DFT results

Mg2ScNbO6 (R3) by r2SCAN -> conventional cell volume (hexagonal axes, 30 atoms) 329.1 Å³
Fr2RbAsI6 (Fm-3m) by r2SCAN+rVV10 -> unit-cell volume (40 atoms) 1922 Å³
SiC3 (P-4m2) by PBEsol -> unit cell volume 31.79 Å³, number of atoms in the cell 4
Rb2MoOBr5 (I4mm) by r2SCAN+U+rVV10 -> unit cell volume 550.8 Å³, number of atoms in the cell 18
Ta2Zn (Fmmm) by PBEsol -> cell volume (12 atoms) 197.8 Å³
Ba2ZnSeO6 (Fm-3m) by BEEF-vdW -> volume of the conventional unit cell 532.5 Å³, number of atoms in the cell 40
La3CSb (Pm-3m) by PBEsol -> volume of the unit cell (5 atoms) 133.7 Å³
In2Al2NSb3 (R3m) by HSE06 -> conventional cell volume (hexagonal axes, Z = 3) 645.2 Å³, volume per atom 26.88 Å³
Ti2ZrS6 (P-3m1) by MACE-MPA-0+D3(BJ) (machine-learned potential) -> cell volume (9 atoms) 180.7 Å³
Bi3Sb3Se4Te5 (Cm) by PBE+D3(BJ) -> volume of the conventional unit cell (Z = 2) 910.3 Å³
Ba3Fe2TiO8 (Ama2) by r2SCAN+U -> unit cell volume (56 atoms) 804.7 Å³
CdMg3Zn2O6 (Cm) by MACE-MPA-0+D3(BJ) (machine-learned potential) -> unit-cell volume (Z = 2) 303.2 Å³, volume per atom 12.63 Å³
ordered Al1.5Ga0.5S3 (R3) by MACE-MPA-0+D3(BJ) (machine-learned potential) -> unit cell volume (hexagonal axes) 520.0 Å³, number of atoms in the cell 30, volume per atom 17.33 Å³
Sm2Mn3Sb4S12 (C2/m) by SCAN -> unit cell volume (Z = 2) 922.3 Å³
HfSnO4 (P-4m2) by SevenNet-l3i5 (machine-learned potential) -> unit-cell volume 70.10 Å³, number of formula units Z 1, volume per atom 11.68 Å³
NaPt2P (P4/nmm) by r2SCAN -> unit-cell volume 154.2 Å³, number of atoms in the cell 8
KMgBr3 (Pnma) by r2SCAN+rVV10 -> unit-cell volume (20 atoms) 555.8 Å³
PbSi6C (P-42m) by GFN1-xTB (tight binding) -> volume of the conventional unit cell (Z = 1) 164.8 Å³
Mg3Sb2 (P-3m1) by r2SCAN -> unit cell volume (Z = 1) 130.9 Å³
Cd3SeTe2 (Immm) by r2SCAN -> cell volume (12 atoms) 317.0 Å³
YAg (Pm-3m) by rev-vdW-DF2 -> volume of the conventional unit cell (Z = 1) 47.04 Å³
Pt3PdGeSi3 (Pm) by r2SCAN -> unit cell volume (8 atoms) 122.9 Å³, volume per atom 15.37 Å³
LiTaF6 (Fm-3m) by HSE06 -> unit cell volume (Z = 4) 490.1 Å³
PdLi8 (I4/mmm) by r2SCAN -> conventional cell volume (18 atoms) 313.1 Å³